Computed values

Task: estimate the HSE06 hybrid DFT result for GdRbO2 [R-3m].
Answer: unit cell volume (hexagonal axes, Z = 3) 244.6 Å³ and volume per atom 20.38 Å³

Q: What does r2SCAN meta-GGA give for orthorhombic Dy₂SrO₄ [No. 62]?
A: The unit cell volume (Z = 4) is 408.0 Å³.